Rb₆SbPTe₈ (Amm2, #38) by DFT (PBE) => unit cell volume 1429 Å³, number of atoms in the cell 32, volume per atom 44.65 Å³
AgPbSi (P6₃/mmc, #194) by PET-MAD-S 1.6 (machine-learned potential) => unit cell volume 131.5 Å³, number of formula units Z 2
Li3MgB2C2 (P3m1) by DFT (r2SCAN) => unit cell volume (Z = 1) 81.12 Å³, volume per atom 10.14 Å³
Ba₄Ti₃SiO₁₂ (R3̄m, #166) by DFT (r2SCAN) => unit cell volume (hexagonal axes) 786.0 Å³, number of formula units Z 3